With r²SCAN, we obtain for MgMnCrS4 (magnesium manganese chromium sulfide) (C2/c) a distance to the convex hull of 46 meV/atom, a cohesive energy per atom of 4.05 eV atom⁻¹ and a ρ_calc of 3.23 g/cm3.

With r²SCAN, we obtain for SrCrU2N5 (strontium chromium uranium nitride) (Immm) a magnetic moment per atom of 0.00 μB per atom.

Calculations on ScGaAl2N4 (Cmmm) (at 12 GPa) with HSEsol yield a computed band gap of 3.37 eV.

With PBEsol, we obtain for barium oxide (P42/mnm) a minimum optical phonon frequency ω_min at the Γ point (imaginary modes negative) of 28.39 cm⁻¹.

With r2SCAN+rVV10, we obtain for Ba2GeSb4S10 (P42/mbc) a mean atoms-in-molecules (AIM) charge on Ba of 1.54 e, a mean atoms-in-molecules (AIM) charge on Ge of 1.41 e, a mean atoms-in-molecules (AIM) charge on Sb of 1.25 e and a mean atoms-in-molecules (AIM) charge on S of -0.95 e.

With r2SCAN+U, we obtain for ZnMo2O4 (P1) an elastic stiffness C45 of -2.8 GPa, an elastic stiffness C46 of 2.0 GPa and an elastic stiffness C56 of -1.8 GPa.

With r²SCAN, we obtain for KBOC (R3m) a cohesion energy of 6.00 eV atom⁻¹.

With r2SCAN with spin–orbit coupling, we obtain for Co2Ni5Pt2 (C2/m) a m_orb(Co) for M ∥ b of 0.082 μB.

With r²SCAN, we obtain for ZrTi5Al3 (P63/mcm) a Curie-Weiss temperature θCW of 26 K.

Calculations on interstitial Li in InBr3 (R-3) (in the growth that favours it most) with r2SCAN+rVV10 with HSE06 band edges (remark: further charges may be stable) yield an energy of formation for net charge +1 with the electron chemical potential at the VBM of -2.50 eV and an energy of formation for net charge -1 with the electron chemical potential at the VBM of 4.36 eV.

With r2SCAN+rVV10, we obtain for AgUBr6 (silver uranium bromide) (C2) a bulk modulus K of 17 GPa.

Calculations on HfCuAl5 (P4/mmm) with r²SCAN yield a Hf 5d PDOS at EF (states/eV/Hf atom) of 0.85, a Cu 3d PDOS at EF (states/eV/Cu atom) of 0.14 and an Al 3p PDOS at EF (states/eV/Al atom) of 0.25.

Calculations on GaAl2As3 (gallium aluminum arsenide) (Cc) with HSE06, with r2SCAN's spin-orbit correction yield a computed band-gap energy (Eg) in the PV cell of 1.98 eV.

Calculations on Na2Er2O(BO3)2 (P21/c) (T/K = 300) with r²SCAN yield a cubic anharmonic force as a percentage of the harmonic force at classical thermal displacements of 14, a percentage of the inverse lifetime of heat-carrying phonons due to four-phonon collisions of 15 and a wave-like tunneling share of κL in percent of 32.

With PBEsol, we obtain for Ba3Se2Te (P-3m1) a minimum optical phonon frequency ω_min at the Γ point (imaginary modes negative) of 58.52 cm⁻¹, an average high-frequency dielectric constant of 5.850 and a directionally averaged long-wavelength refractive index of 2.419.

Calculations on hexagonal Mg(0001)/rhombohedral Ti5Al2C3(0001) with r2SCAN+rVV10 yield a separation work of 2.99 J m-2, a closest atomic contact across the interface of 3.08 Å and a contact potential Vc of -0.964 eV.

With r²SCAN, we obtain for Ga4GeSb2Se (I-4) a high-frequency dielectric constant of 14.34, a min ω_opt(Γ) of 63 cm⁻¹, a highest zone-centre vibrational frequency including the LO shift of 275 cm⁻¹ and a reciprocal effective permittivity for polarons (1/ε∞ − 1/ε0) of 0.01064.

Calculations on C4H12BN (P-1) with r2SCAN+rVV10 shifted to the HSE06 gap yield a zero-frequency electronic refractive index of 1.61, a high-frequency dielectric constant of 2.61, a 589 nm refractive index of 1.63, a birefringence Δn at long wavelengths of 0.034, an optical anisotropy Δn (589 nm) of 0.037 and an Abbe number (νd) of 63.

With r2SCAN with spin–orbit coupling, we obtain for YZnAsO (R-3m) a spin splitting of the valence band of 0.00 meV, an α (VB spin splitting) of 0.00 eV Å, an energy separation of the spin-split conduction bands of 0.00 meV and a linear spin-splitting coefficient of the conduction band of 0.00 eV Å.

Calculations on a neutral Al antisite on the Co site (site 3 of 3) in FeCo5Al6 intermetallic (Cmmm) (36-atom simulation cell, with respect to the elemental phases) with r²SCAN yield an energy of formation of 1.64 eV.

With r2SCAN+U, we obtain for Rb2Mn(HPO4)(H2PO4)F2 (P21) a volume per atom of 12.6 A^3/atom.

With r2SCAN+rVV10 with HSE06 band edges, we obtain for β-In2S3(001) covered by CsCl-type PrCd(100) (remark: this method failed a lab check: a barrier's change between two metals on one substrate; 4f levels left out) a ΦBn of -0.34 eV and a ΦBp of 2.27 eV.

Calculations on Cu2SbAs (Amm2) with r²SCAN (remark: metallic, and in good metals electrons carry most of the heat) yield a ratio of bulk modulus to shear modulus of 3.50, a longitudinal wave velocity of 3.87 km/s, a shear sound velocity of 1.76 km/s, an average acoustic velocity of 1.99 km/s, a θD of 221 K and a lower limit of lattice thermal conductivity of 0.57 W/mK.

With HSE06, we obtain for KNa2Pu2O7 (potassium sodium plutonium oxide) (Cmcm) a computed minimum direct band gap of 2.20 eV.